Calculated properties

According to DFT-PBEsol, ScTi3Ru4 (No. 229) has a transverse elastic wave velocity in the polycrystal of 3.523 km s⁻¹ and a ΘD (elastic) of 479.8 K.
According to DFT-PBEsol, InAlN2 (No. 156) has a transverse elastic wave velocity in the polycrystal of 3.726 km s⁻¹ and a ΘD (elastic) of 527.9 K.